First-principles data

Formula, Space group, Functional, Remark, E_form [eV atom⁻¹]
LiAl2B6, "P6/mmm, #191", hybrid DFT (HSE06), -, -0.15
TiCoPtAl, I-4m2, SevenNet-0 (machine-learned potential), -, -0.83
CaMg2SnCl8, "P2/m, #10", r2SCAN+rVV10, -, -2.07
TiCu2Al, "P4/mmm, #123", RPA@PBEsol, doubtful: it includes the strain energy of another functional's geometry, -0.20
GeTc2O6, "P-31m, #162", DFT (r2SCAN), -, -1.66
MgCoZn2, "I4/mmm, #139", DFT (r2SCAN), -, -0.02
BaPbBr, "R-3m, #166", AM05, doubtful: it includes the strain energy of another functional's geometry, -1.32
ordered ZnSe0.125Te0.875, "Pmm2, #25", DFT (r2SCAN), -, -0.59
Pd5SbSe2, I4/mmm, r2SCAN+rVV10, -, -0.34
K4AuHCl2, "P2/m, #10", PBEsol+D3, -, -1.05
Mn3Pt, "P63/mmc, #194", DFT (LDA), doubtful: it includes the strain energy of another functional's geometry, -0.23
MgSc2Ni, "P4/mmm, #123", hybrid DFT (HSE06), doubtful: it includes the strain energy of another functional's geometry, -0.31